Calculations on p-type conduction in clinopyroxene CaMgGe2O6 with r2SCAN with spin–orbit coupling yield a 600 K Seebeck coefficient when doped to 1e+18 carriers per cubic centimeter of 748 μV/K, a 600 K Seebeck coefficient when doped to 1e+19 carriers per cubic centimeter of 550 μV/K, a 600 K Seebeck coefficient when doped to 1e+20 carriers per cubic centimeter of 352 μV/K and a 600 K Seebeck coefficient when doped to 1e+21 carriers per cubic centimeter of 159 μV/K.

With r2SCAN+rVV10, we obtain for rhombohedral GeSb2Te4 (0001) deposited on cubic Xe (111) an ideal work of separation (W_sep) of 0.17 J m⁻², a d_min (film–substrate) of 4.39 Å and an interface dipole Δ of 0.12 eV.

Calculations on YSc2Au6 (C2/m) with DFT-r2SCAN yield an ω_p of 3.37 eV, a root-mean-square Fermi velocity of 4.36 ×10⁵ m/s, a ρλ of 20.7 ×10⁻¹⁶ Ω m², a minimum unscreened plasma frequency of 3.23 eV, a ħω_p (max) of 3.63 eV and a resistivity scaling figure of merit ρλ for the best axis of 19.0 ×10⁻¹⁶ Ω m².

With r2SCAN+rVV10, we obtain for amorphous Si0.7P0.16Mg0.14O1.94 (remark: a learned potential made the glass) a Cahill-Pohl minimum thermal conductivity at 300 K of 1.0 W/mK, a high-T Cahill-Watson-Pohl minimum thermal conductivity of 1.2 W/mK, a longitudinal sound speed c_L of 5.79 km s⁻¹ and a S-wave velocity of 3.41 km s⁻¹.

With DFT-r2SCAN, we obtain for the (100) surface of Sr2GaNbO6 (I4/m) a surface formation energy of 1.30 J m⁻².

With DFT (LDA), we obtain for Zr2N2O (I4/mmm) a ΔE_f of -2.45 eV per atom.

Calculations on MgHgSi2P4 (I-4) with r2SCAN with spin–orbit coupling yield an intrinsic carrier density at 900 K of 2.4e+15 cm^-3.

Calculations on ZrV4Mo (F-43m) with GAM yield a N(E) within ~0.2 eV of E_F of 1.774 states/eV per atom, a shear modulus (VRH average) of 32.01 GPa, a Hill-averaged Young's modulus of 90.42 GPa, a single-crystal elastic constant C11 of 197.7 GPa, a single-crystal elastic constant C12 of 158.7 GPa and a single-crystal elastic constant C44 of 44.63 GPa.

Calculations on ScRhIrIn (F-43m) with DFT-r2SCAN yield an ω_p of 3.07 eV, a root-mean-square Fermi velocity of 5.37 ×10⁵ m/s and a ρλ of 32.8 ×10⁻¹⁶ Ω m².

With DFT-r2SCAN, we obtain for EuZn13 (Fm-3c) (remark: metallic, and in good metals electrons carry most of the heat) a bulk-to-shear modulus ratio of 1.52, a longitudinal elastic wave velocity (v_l) of 4.65 km s⁻¹, a transverse sound velocity of 2.75 km s⁻¹, an average elastic wave velocity v_m of 3.05 km s⁻¹, a Θ_D of 363 K and a minimum lattice thermal conductivity κ_min of 0.90 W/mK.

Calculations on Sr3Mg2Cu2P4 (P-3m1) with DFT-r2SCAN yield an effective mass of electrons of 0.72 m₀.

With DFT-r2SCAN, we obtain for MnRhPt2 (Cmmm) a calculated band gap with SOC of 0.00 eV.